1. IrPtCu₂ (R3̄m): DFT-r2SCAN real part of the dielectric constant at a wavelength of 633 nm -13, imaginary relative permittivity (2nk) at 633 nm 20
2. Sc2Hf2C3 (C2/m): DFT-r2SCAN real part of the dielectric constant at a wavelength of 633 nm 3.5, imaginary relative permittivity (2nk) at 633 nm 13
3. antiperovskite Tb₃AlC: DFT-r2SCAN real part of the dielectric constant at a wavelength of 633 nm 12, imaginary relative permittivity (2nk) at 633 nm 18
4. CaLa₂Ag₂Al₇ (R3̄m): DFT-r2SCAN real part of the dielectric constant at a wavelength of 633 nm -4.3, imaginary relative permittivity (2nk) at 633 nm 29